Simulation summary

Calculations on holes in In2Ag2GeSe6 [Cc, no. 9] with HSE06+SOC yield a (S²σ/τ)_max at T = 300 K subject to abs(S) ≥ 100 μV/K of 7.0 ×10¹⁰ W/(m K² s).
With HSE06+SOC, we obtain for electrons in defect chalcopyrite mercury thiogallate a (S²σ/τ)_max at T = 900 K subject to abs(S) ≥ 100 μV/K of 9.5 ×10¹⁰ W/(m K² s).
With r²SCAN+SOC, we obtain for holes in sulvanite-type copper tantalum telluride (remark: The undoped crystal's own electrons and holes change the coefficient by 10 μV/K or more up to 10¹⁸ per cm³ at 900 K, and the second set's often at heavier doping and lower temperature too. Those values hang on the gap, and on giving electrons and holes the same relaxation time. r2SCAN usually makes a gap too narrow. HSE06 gives these bands a gap of 1.58 eV) a maximum power factor divided by relaxation time at 300 K of 7.3 ×10¹⁰ W/(m K² s), a maximum power factor divided by relaxation time at 600 K of 24 ×10¹⁰ W/(m K² s) and a maximum power factor divided by relaxation time at 900 K of 41 ×10¹⁰ W/(m K² s).
Calculations on electrons in Zn4P6N12Te [I-43m, no. 217] with HSE06+SOC yield a maximum power factor divided by relaxation time at 300 K of 12 ×10¹⁰ W/(m K² s), a maximum power factor divided by relaxation time at 600 K of 31 ×10¹⁰ W/(m K² s) and a maximum power factor divided by relaxation time at 900 K of 51 ×10¹⁰ W/(m K² s).
With HSE06+SOC, we obtain for electrons in PdGeSeS2 [C2/m, no. 12] a (S²σ/τ)_max at T = 300 K subject to abs(S) ≥ 100 μV/K of 7.8 ×10¹⁰ W/(m K² s) and a (S²σ/τ)_max at T = 600 K subject to abs(S) ≥ 100 μV/K of 33 ×10¹⁰ W/(m K² s).
With r²SCAN+SOC, we obtain for holes in MgKP [P4/nmm, no. 129] a maximum power factor divided by relaxation time at 300 K of 24 ×10¹⁰ W/(m K² s), a maximum power factor divided by relaxation time at 600 K of 52 ×10¹⁰ W/(m K² s) and a maximum power factor divided by relaxation time at 900 K of 73 ×10¹⁰ W/(m K² s).
Calculations on electrons in calcium metatantalate (CaTa2O6) [C2/m, no. 12] with HSE06+SOC yield a maximum power factor divided by relaxation time at 300 K of 14 ×10¹⁰ W/(m K² s), a maximum power factor divided by relaxation time at 600 K of 37 ×10¹⁰ W/(m K² s) and a maximum power factor divided by relaxation time at 900 K of 46 ×10¹⁰ W/(m K² s).